First-principles data

Pt3GaSi5 [Pmn21], dilute P solute by r2SCAN -> phosphorus solution energy E_sol at saturation 0.13 eV, volume change per P solute atom -4.2 Å^3, ΔH_sol(saturation) − ΔH_sol(elemental reference) 0.69 eV